At the r2SCAN+U level, Sr₃Fe₂O₅ [Cmmm] shows a D_calc of 5.32 g/cm3.
At the hybrid DFT (HSE06) level, K₂GaH₅ [P4/mmm] shows a D_calc of 2.040 g/cm3, an average nearest-neighbour interatomic distance of 2.016 Å, a lattice parameter a of 5.815 Å, a lattice parameter c of 3.682 Å and an average Ga-site bond length (6 nearest neighbors) of 1.778 Å.
According to r2SCAN+rVV10, Te-Ge-Se glass (37 at.% Ge and 8 at.% Se, balance Te) (remark: a learned potential made the glass) has a material density of 5.354 g/cm3, a Young's modulus E of 22.709 GPa, a mean coordination number ⟨r⟩ of 2.760, an average distance between bonded atoms of 2.652 Å and an energy of formation of 0.027 eV atom⁻¹.
At the DFT (r2SCAN) level, AgInTe2 [I-42d] shows a D_calc of 5.82 g/cm3, an E_hull (compound itself excluded from the hull) of -37 meV per atom and an energy of cohesion of 2.83 eV atom⁻¹. Measurements on AgInTe2 (I-42d) find a density of 6.08 g/cm³ (chalcopyrite) and a cohesive energy of 2.68 eV per atom (mass spectrometry).
At the DFT (r2SCAN) level, CdZnGe₂AsP₃ [P1] shows a D_calc of 4.67 g/cm3, an E_hull (compound itself excluded from the hull) of 20 meV per atom and an energy of cohesion of 3.12 eV atom⁻¹.
According to DFT (PBEsol), HoIr₃B [Pm3̄m] has a D_calc of 17.28 g/cm3, an E_hull (compound itself excluded from the hull) of 42 meV per atom and a total density of states (TDOS) at E_F of 0.47 per eV per atom.
According to DFT (r2SCAN), CrMnGa [I4mm] (remark: elastically unstable) has a D_calc of 6.85 g/cm3.
At the r2SCAN+rVV10 level, Hf-Ba-O glass (cation ratio Hf:Ba = 78:22) (remark: a learned potential made the glass) shows a material density of 8.195 g/cm3, a Young's modulus E of 98.5 GPa, an average number of nearest neighbors per cation of 6.43, an average distance between bonded atoms of 2.282 Å and an energy of formation of -3.65 eV atom⁻¹.
According to DFT (r2SCAN), glassy Fe-B-Nb (14 at.% B and 10 at.% Nb, balance Fe) (remark: a learned potential made the glass) has a material density of 7.599 g/cm3, a mean coordination number ⟨r⟩ of 12.275, an average distance between bonded atoms of 2.549 Å and an energy of formation of 0.065 eV atom⁻¹.
At the DFT (r2SCAN) level, Nb₂Co₄P₃ [P6̄2m] shows a D_calc of 7.87 g/cm3, an E_hull (compound itself excluded from the hull) of 4 meV per atom, an energy of cohesion of 5.40 eV atom⁻¹ and a total density of states (TDOS) at E_F of 0.34 per eV per atom.
According to DFT (r2SCAN), Ca₂Rh₃PtAs₄ [P4̄m2] has a D_calc of 8.06 g/cm3.
According to DFT (r2SCAN), FeAl35As36 [P-3m1] (no spin) has a D_calc of 4.75 g/cm3, an energy of cohesion of 3.53 eV atom⁻¹ and a total density of states (TDOS) at E_F of 0.173 per eV per atom.
At the r2SCAN+rVV10 level, ScHf₂S₆ [P3̄m1] shows a D_calc of 4.97 g/cm3, an E_hull (compound itself excluded from the hull) of 142 meV per atom, an energy of cohesion of 5.69 eV atom⁻¹ and a total density of states (TDOS) at E_F of 0.23 per eV per atom.
At the DFT (r2SCAN) level, LaAcBe₂O₅ [Cc] shows a D_calc of 7.21 g/cm3, an E_hull (compound itself excluded from the hull) of 10 meV per atom and an energy of cohesion of 6.59 eV atom⁻¹.
At the DFT (PBEsol) level, WPd [Pmma] shows a D_calc of 16.23 g/cm3, an E_hull (compound itself excluded from the hull) of 116 meV per atom and a total density of states (TDOS) at E_F of 0.65 per eV per atom.
At the rev-vdW-DF2 level, BaPbBiAsF₄ [P3m1] shows a D_calc of 6.40 g/cm3 and an E_hull (compound itself excluded from the hull) of 106 meV per atom.
According to DFT (r2SCAN), W-Ni-P-B glass (25 at.% Ni, 25 at.% P and 17 at.% B, balance W) (remark: a learned potential made the glass) has a material density of 11.2 g/cm3.
According to DFT (r2SCAN), WMo3 [Fm-3m] has a D_calc of 12.47 g/cm3, an E_hull (compound itself excluded from the hull) of 1 meV per atom, an energy of cohesion of 6.21 eV atom⁻¹ and a total density of states (TDOS) at E_F of 0.53 per eV per atom.
At the r2SCAN+rVV10 level, WMo₂O₇ [Cc] shows a D_calc of 7.14 g/cm3, an E_hull (compound itself excluded from the hull) of 53 meV per atom, an energy of cohesion of 6.21 eV atom⁻¹ and a total density of states (TDOS) at E_F of 0.27 per eV per atom.
At the DFT (r2SCAN) level, glassy Co-Ta-Fe (11 at.% Ta and 10 at.% Fe, balance Co) (remark: a learned potential made the glass; some cells are partly ordered) shows a material density of 10.2 g/cm3.
At the r2SCAN+rVV10 level, zirconium titanium aluminum oxide glass (Zr₀.₅₄Ti₀.₂₆Al₀.₂O₁.₉) (remark: a learned potential made the glass) shows a material density of 4.805 g/cm3, a Young's modulus E of 144.927 GPa, an average number of nearest neighbors per cation of 6.062, an average distance between bonded atoms of 2.044 Å and an energy of formation of -3.491 eV atom⁻¹.
At the r2SCAN+rVV10 level, Se-As-Sb glass (31 at.% As and 31 at.% Sb, balance Se) (remark: a learned potential made the glass) shows a material density of 5.187 g/cm3, a Young's modulus E of 21.327 GPa, a mean coordination number ⟨r⟩ of 2.693, an average distance between bonded atoms of 2.606 Å and an energy of formation of -0.046 eV atom⁻¹.
At the DFT (r2SCAN) level, calcium hafnate [R3̄c] shows a D_calc of 6.85 g/cm3.
According to r2SCAN+rVV10, amorphous Ge7Te54S39 (remark: a learned potential made the glass) has a material density of 4.516 g/cm3, a Young's modulus E of 17.4 GPa, a mean coordination number ⟨r⟩ of 2.28, an average distance between bonded atoms of 2.530 Å and an energy of formation of 0.0495 eV atom⁻¹.
According to r2SCAN+rVV10, BiScSnO₅ [Pnma] has a D_calc of 6.97 g/cm3, an E_hull (compound itself excluded from the hull) of 145 meV per atom and an energy of cohesion of 5.31 eV atom⁻¹.
According to DFT (r2SCAN), CaScHf₄Pt₄Cu₂Sn₅Sb [P3m1] has a D_calc of 10.49 g/cm3, an E_hull (compound itself excluded from the hull) of 34 meV per atom and an energy of cohesion of 5.42 eV atom⁻¹.
According to r2SCAN+U, Ca2Mo3O8 [P-1] has a D_calc of 4.72 g/cm3 and an E_hull (compound itself excluded from the hull) of 46 meV per atom.
At the DFT (r2SCAN) level, CsCeZnSe2S [Cmcm] shows a D_calc of 4.72 g/cm3, an E_hull (compound itself excluded from the hull) of 3 meV per atom and an energy of cohesion of 4.05 eV atom⁻¹.
At the DFT (r2SCAN) level, V₅Se₈ [C2/m] shows a D_calc of 5.59 g/cm3, an E_hull (compound itself excluded from the hull) of -16 meV per atom, an energy of cohesion of 4.33 eV atom⁻¹ and a total density of states (TDOS) at E_F of 0.06 per eV per atom.
According to r2SCAN+rVV10, InC₂ [P3̄m1] has a D_calc of 5.08 g/cm3, an E_hull (compound itself excluded from the hull) of 27 meV per atom, an energy of cohesion of 5.99 eV atom⁻¹ and a total density of states (TDOS) at E_F of 0.18 per eV per atom.
According to a learned potential, Al₁₆.₉Si₁₄.₄La₉.₉O₃₈.₉N₂₀ glass has a mass density ρ_m of 3.958 g/cm3, a number density of atoms of 76.089 atoms/nm³ and a coordination number averaged over all cations of 4.835.
At the DFT (r2SCAN) level, BiMgF₆ [Fm3̄m] shows a D_calc of 4.17 g/cm3 and an energy of cohesion of 3.90 eV atom⁻¹.